Simulation summary

According to PBE0, hafnium germanide (Hf3Ge2) [No. 127] has an enthalpy of formation of -0.78 eV per atom. At the r2SCAN+rVV10 level, Ge2S3Se [No. 6] (+2% biaxial strain parallel to (100)) shows a lowest ω_opt(Γ) (< 0 if imaginary) of 99.10 cm^-1. According to HSE06, Cr2Pu3N6 [I4/mmm] has a calculated energy gap of 0.00 eV. At the r2SCAN with HSE06 band edges level, a vacant Pt site (Va_{Pt}) in C4N4PtRb2 [No. 74] (Δμ from equilibrium with the host's decomposition products) shows a defect formation energy at the valence band maximum (q = +2) of 1.03 eV, a defect formation energy at the valence band maximum (q = +1) of 2.25 eV, a defect formation energy at the valence band maximum (q = 0) of 4.43 eV, a defect formation energy at the valence band maximum (q = -1) of 8.19 eV and a defect formation energy at the valence band maximum (q = -2) of 11.83 eV. According to r2SCAN + SOC, intermetallic YNbPt2Sn2 [No. 31] (remark: The undoped crystal's own electrons and holes change the coefficient by 10 μV/K or more up to 10¹⁸ per cm³ at 600 K and up to 10¹⁹ at 900 K, and the second set's often at heavier doping and lower temperature too. Those values, of which some even have their sign reversed, hang on the gap, and on giving electrons and holes the same relaxation time. HSE06 gives these bands a gap of 0.93 eV) has a number density of carriers of each sign without doping at 300 K of 2.1e+14 cm⁻³, a number density of carriers of each sign without doping at 600 K of 3.2e+17 cm⁻³ and a number density of carriers of each sign without doping at 900 K of 5e+18 cm⁻³. At the r2SCAN+rVV10 level, CH3CsN2O [P212121] shows an atomic volume of 12.6 Å^3/atom. At the r2SCAN+rVV10 level, intermetallic Ba2Pd4AgBi3 [No. 115] shows a Fermi-level density of states g(EF) in the presence of SOC of 0.46 per eV per atom. According to r2SCAN, rubidium potassium thallium chloride (Rb3KTl2Cl6) [No. 12] has a r2SCAN band gap without spin-orbit coupling of 4.37 eV. At the MACE-MPA-0 (machine-learned potential) level, BaCuO6S [No. 149] shows a lowest ω_opt(Γ) (< 0 if imaginary) of 82.03 cm^-1. According to r2SCAN shifted to the HSE06 gap, thorium phosphide (Th3P4) [No. 220] has an α_dir(589 nm) of 41 per μm and an ideal solar cell efficiency for a 0.5 μm thick absorber with direct absorption only of 18.6 %. At the r2SCAN level, lutetium aluminum boride (LuAlB4) [No. 55] shows an average Bader volume of Lu of 12.3 Å³, an average Bader volume of Al of 4.5 Å³ and an average Bader volume of B of 10.4 Å³. At the r2SCAN level, intermetallic ScRuPdSn [No. 216] shows an enthalpy of formation of -0.65 eV per atom. At the r2SCAN level, CoH4K2O10S2 [No. 2] shows an atomic volume of 11.5 Å^3/atom. According to r2SCAN, intermetallic NiPt [No. 187] has a Fermi-level density of states of 1.10 per eV per atom. At the derived from diffusion Monte Carlo on cohesion (with LDA's fixed nodes) and from the RPA on formation and cohesion (on r2SCAN's orbitals) level, calcium aluminum oxide (CaAl2O4) [No. 11] shows a RPA underestimation of the cohesive energy of 0.29 eV per atom. According to r2SCAN+rVV10, chromium tungsten sulfide (CrW3S8) [No. 187] (T = 300 K) (remark: metallic, and in good metals electrons carry most of the heat; the lattice part leaves out scattering by electrons, so may be too high) has a lattice thermal conductivity along the a axis within a single 100 nm grain of 43 W/m·K, a lattice thermal conductivity κL of an individual 100 nm crystallite along the b axis of 43 W/m·K and a lattice thermal conductivity κL of an individual 100 nm crystallite along the c axis of 0.40 W/m·K.